Q: What does LDA give for TiGaAlGe (P4/nmm)?
A: The unit cell volume is 118.9 Å³ and the number of atoms in the cell is 8.